compound; space group; case; functional; remark; result; experiment
ThTi2N4; C2/c; -; DFT-r2SCAN; -; "density ρ 7.02 g/cm^3; energy relative to the most stable decomposition products 35 meV atom⁻¹; atomisation energy per atom 6.64 eV atom⁻¹"; -
UMo4Ir15; R-3m; compare: mixture; PBE against the same mixture; -; ΔE_PBE vs. competing-phase mixture 36 meV atom⁻¹; -
Ba2CaO2I2; I4/mmm; -; the Bethe-Salpeter equation (on r2SCAN's bands); -; "Bethe-Salpeter binding energy Eb of the first singlet exciton 0.449 eV; energy of the first bright exciton relative to the lowest singlet exciton 374 meV; ΔEST 11.6 meV"; -
CsCl-type PdIn; -; -; DFT-PBE; without LO-TO splitting; highest-frequency Γ mode without LO–TO splitting 132 cm⁻¹; -
CuPt-ordered GaP0.5As0.5; -; +1% (0001) biaxial strain; MACE-MPA-0 (machine-learned potential); -; wavenumber of the lowest-lying optical phonon at the Brillouin zone centre (negative if imaginary) 74.89 cm⁻¹; -
NaVF3; Fddd; -; r2SCAN+rVV10; -; "density ρ 3.38 g/cm^3; energy relative to the most stable decomposition products 57 meV atom⁻¹; atomisation energy per atom 4.74 eV atom⁻¹"; -
CsRbPd2Cl6; Fm-3m; double counting: following, kelvin: 600; PBEsol+DMFT at 600 K, paramagnetic; -; "charge gap of the paramagnetic DMFT solution 0.0 eV; DFT+DMFT mass enhancement factor 1.3; γ per formula unit (DMFT) 6.6 mJ/(mol K²); maximum persistent local moment μ_loc (one Cartesian component, paramagnetic DMFT) 0.2 Bohr magnetons; largest single-axis instantaneous local moment from dynamical mean-field theory 1.03 Bohr magnetons"; -
(PBr3)(POCl3); P-1; -; r2SCAN+D4; -; "density ρ 2.71 g/cm^3; energy relative to the most stable decomposition products 11 meV atom⁻¹"; -
LiCaCl3; C2/c; temperature: 300; Boltzmann equation in PET-MAD, on a structure that the potential relaxed and DFT didn't; -; "coherence fraction κC/κL at 300 K (MLIP, BTE) 27 %; proportion of heat-carrying phonon scattering due to 4-phonon interactions at 300 K (Peierls-Boltzmann equation, machine-learning force field) 19 %; phonon mean free path at 50% cumulative lattice thermal conductivity at 300 K (BTE, machine-learning potential) 10.9 nm"; -
ZrS2; -; sheet, +2% biaxial strain in its plane; DFT-r2SCAN; -; wavenumber of the lowest-lying optical phonon at the Brillouin zone centre (negative if imaginary) 148.4 cm⁻¹; -
BeZnS2; P3m1; -3% (0001) biaxial strain; PBEsol on HSE06 bands + SOC; -; "mean mobility of electrons over crystal directions at 300 K 96.93 cm²/(V s); average electron mobility in the strained plane at 300 K 94.72 cm²/(V s); mobility of electrons along the normal to the strained plane at T = 300 K 101.3 cm²/(V s); direction-averaged hole drift mobility at 300 K 65.02 cm²/(V s); mean mobility of holes parallel to the strained plane at 300 K 77.70 cm²/(V s); mobility of holes along the normal to the strained plane at T = 300 K 39.67 cm²/(V s)"; -
CoIrBeSi; F-43m; -; DFT-r2SCAN; -; "density ρ 11.08 g/cm^3; atomisation energy per atom 5.68 eV atom⁻¹; Fermi-level density of states 0.203 per eV per atom"; -
ordered Mg0.5Cd0.5Se; R3m; -; DFT-PBEsol; -; "stiffness matrix element C33 77.47 GPa; stiffness matrix element C44 13.02 GPa; Poisson's ratio νH in the Hill approximation 0.362; longitudinal wave speed cL in a polycrystal 3.944 km s⁻¹; aggregate shear-wave velocity VS 1.832 km s⁻¹; Debye temperature (elastic) 204.3 K"; -
SrRh2Sb2; I4/mmm; -; DFT-r2SCAN; the magnetic order is undecided; "maximum local magnetic moment 0.38 Bohr magnetons; spontaneous magnetization 0.09 T; modulus of the electron spin polarization P(EF) 8 %; energy of the lowest non-ferromagnetic order relative to the ferromagnetic state 1.2 meV per magnetic atom"; -
AgYTe2; P-42_1m; -; r2SCAN+rVV10; -; "density ρ 6.40 g/cm^3; energy relative to the most stable decomposition products 2 meV atom⁻¹; atomisation energy per atom 4.21 eV atom⁻¹"; density 6.45 g/cm³ (tetragonal, AgGdTe2 type, X-ray)
V2FeSi6; C222; -; DFT-PBE; -; "density ρ 4.90 g/cm^3; energy relative to the most stable decomposition products 65 meV atom⁻¹; atomisation energy per atom 5.19 eV atom⁻¹"; -
CsTaO3; Pm-3m; -; r2SCANh; -; calculated bandgap energy 2.99 eV; -
EuTaO2N; P4/mmm; -; DFT-r2SCAN; -; "density ρ 9.64 g/cm^3; energy relative to the most stable decomposition products 78 meV atom⁻¹; atomisation energy per atom 6.72 eV atom⁻¹; Fermi-level density of states 0.24 per eV per atom"; -
TlSc(SO4)2; P-3m1; -; r2SCAN+rVV10; -; enthalpy of formation -2.03 eV atom⁻¹; -
Ga2SnTe3; R3m; -; DFT-r2SCAN; -; "density ρ 5.16 g/cm^3; energy relative to the most stable decomposition products 30 meV atom⁻¹; atomisation energy per atom 2.98 eV atom⁻¹"; -
SrCdSbH; P6_3mc; -; DFT-HSE06; -; calculated Eg (direct) 1.56 eV; -
ordered Ac2Te2.5Se0.5; P2_1/m; -; r2SCAN+rVV10; -; net magnetic moment μ 0.00 μB/atom; -
SrCaICl3; P2_1; -; r2SCAN+rVV10; -; net magnetic moment μ 0.00 μB/atom; -
LiSbTeO6; R3; -; optB86b-vdW; -; net magnetic moment μ 0.00 μB/atom; -
Rb4SnO4; P-1; -; DFT-PBE; -; enthalpy of formation -1.45 eV atom⁻¹; -
MoTe2; -; two-dimensional (2D) nanosheet, double layer, interlayer rotation 180°, Te–Te eclipsed across the interface; DFT (LDA); -; interlayer binding energy Eb of the two sheets 0.086 J m-2; -
ZrTiFe2Co4; P4/mmm; -; DFT-r2SCAN; -; volume per atom 13.2 Å^3/atom; -
KNaNb2O6; R3; -; r2SCAN+rVV10, an upper bound; -; "E_nonpolar − E_polar 6.9 meV atom⁻¹; ferroelectric switching barrier 6.9 meV atom⁻¹"; -
AcNi4B; P6/mmm; interstitial H; DFT-r2SCAN; -; "Eb of one added H atom 0.35 eV; relaxation volume Ω_rel of an interstitial hydrogen atom 2.9 Å^3; H-induced change in net cell magnetic moment (one atom added) 0.00 Bohr magnetons"; -
ordered CaTe0.75S0.25; Pm-3m; -; DFT (LDA); -; calculated bandgap energy 1.50 eV; -
LiPt; P-6m2; neutral missing Li atom, 36-atom cell, Pt-rich growth conditions; PET-OMAD-S (machine-learned potential); -; E_f 0.14 eV; -
La3YTe6; R-3c; -; r2SCAN+D4; -; "density ρ 6.30 g/cm^3; energy relative to the most stable decomposition products 64 meV atom⁻¹"; -